Crystal & Symmetry & Theory & Remark & Result \\
\hline
thallium chloride (TlCl) & Fm$\bar{3}$m & PET-MAD-S 1.6 (machine-learned potential) & - & unit cell volume 266.8 Å³; number of atoms in the cell 8 \\
rutile (TiO$_{2}$) & - & rSCAN & - & unit cell volume (Z = 2) 62.44 Å³; volume per atom 10.41 Å³ \\
AuNiSb2 & P-3m1 & SevenNet-0 (machine-learned potential) & - & unit cell volume 84.07 Å³; number of atoms in the cell 4 \\
cobalt oxide (Co$_{5}$O$_{8}$) & F$\bar{4}$3m & r2SCAN & - & volume of the unit cell (52 atoms) 503.9 Å³ \\
In2 P1 Sb1 & P$\bar{4}$m2 & PBE & - & unit cell volume 124.8 Å³; number of formula units Z 1 \\
barium gadolinium bismuth oxide (Ba$_{2}$GdBiO$_{6}$) & R$\bar{3}$ & r2SCAN & - & unit cell volume (hexagonal axes) 485.4 Å³; number of formula units Z 3 \\
BaPdInZn$_{2}$ intermetallic & I4mm & PBEsol & - & unit cell volume 228.3 Å³; number of formula units Z 2 \\
beryllium zinc telluride (BeZnTe$_{2}$) & I$\bar{4}$2d & PBEsol & - & unit cell volume 396.2 Å³; number of atoms in the cell 16 \\
B2 HfRu & Pm$\bar{3}$m & rSCAN & - & unit cell volume 33.46 Å³; number of atoms in the cell 2; volume per atom 16.73 Å³ \\
HfMnRhFe & P-42m & r2SCAN & doubtful & conventional cell volume 241.0 Å³; number of formula units Z 4 \\
AuSn$_{2}$Bi$_{3}$ intermetallic & Cc & PET-MAD-S 1.6 (machine-learned potential) & - & unit cell volume (Z = 4) 906.2 Å³; volume per atom 37.76 Å³ \\
GaAl2PSb2 & P3m1 & PBEsol & - & cell volume (6 atoms) 156.5 Å³ \\
As5 Ga3 In3 P1 & P1 & SevenNet-0 (machine-learned potential) & - & volume of the unit cell 311.6 Å³; number of formula units Z 1 \\
MnGeP$_{2}$ chalcopyrite & - & PBEsol & - & unit cell volume (Z = 4) 308.6 Å³ \\
C3 Si7 & Imm2 & GFN1-xTB (tight binding) & - & unit-cell volume (Z = 2) 308.1 Å³ \\
YAgCdCl6 & P-31c & r²SCAN+rVV10 & - & unit-cell volume 457.7 Å³; number of atoms in the cell 18; volume per atom 25.43 Å³ \\
FeMo3 & Fm-3m & PBE & - & volume of the unit cell (Z = 4) 237.3 Å³; volume per atom 14.83 Å³ \\
cubic BaSnO$_{3}$ & - & optB88-vdW & - & conventional cell volume (5 atoms) 74.40 Å³ \\
Li2 Nb2 Se3 Te1 & P3m1 & MS-PBEl & - & unit-cell volume 154.4 Å³; number of formula units Z 1 \\
HfSnS2Se2 & P3m1 & r²SCAN+D3(BJ) & - & cell volume (6 atoms) 146.5 Å³ \\
C$_{20}$H$_{18}$ & P$\bar{1}$ & r²SCAN+rVV10 & - & unit cell volume 669.6 Å³; number of formula units Z 2 \\
strontium oxide (SrO$_{2}$) & C2 & r2SCAN & - & cell volume V 368.2 Å³; number of atoms in the cell 24 \\
Cd1 In1 P1 Se1 & R3m & PET-OMAD-S (machine-learned potential) & - & cell volume V (hexagonal axes, 12 atoms) 320.2 Å³ \\
cesium aluminum fluoride (CsAlF$_{4}$) & P4/mmm & LDA & - & conventional cell volume 85.00 Å³; number of formula units Z 1 \\
SiGe & Cm & GFN1-xTB (tight binding) & - & volume of the conventional unit cell 555.8 Å³; number of formula units Z 12; volume per atom 23.16 Å³ \\
Pb3 Se1 Te4 Zn2 & R3m & PBEsol & - & unit cell volume (hexagonal axes) 834.4 Å³; number of formula units Z 3 \\
Ba$_{3}$Zn$_{4}$Al$_{4}$ intermetallic & I$\bar{4}$3m & r2SCAN & - & unit cell volume (Z = 2) 554.6 Å³ \\
Bi2 O13 Si1 Sn4 & C2/c & r²SCAN+rVV10 & - & unit cell volume (Z = 4) 1045 Å³ \\
gallium aluminum arsenide (Ga$_{2}$AlAs$_{3}$) & P3m1 & PBE+D4 & - & cell volume 136.5 Å³; number of atoms in the cell 6 \\
FeRu3O8 & Immm & r2SCAN & - & cell volume (24 atoms) 250.8 Å³; volume per atom 10.45 Å³ \\
Sn3Ge2SiC2 & Pm & r2SCAN & - & conventional cell volume 171.4 Å³; number of atoms in the cell 8 \\
orthorhombic PtSi & Pnma & PBEsol & - & cell volume V 119.1 Å³; number of formula units Z 4 \\